Computed values

1. Na4IrO5 in I4: r2SCAN shifted to the HSE06 gap refractive index at 589 nm (across c) 2.67, refractive index at 589 nm (along c) 2.11
2. BaIn2O4 in Pnma: r2SCAN shifted to the HSE06 gap refractive index at 589 nm (along a) 2.07, refractive index at 589 nm (along b) 2.10, refractive index at 589 nm (along c) 2.06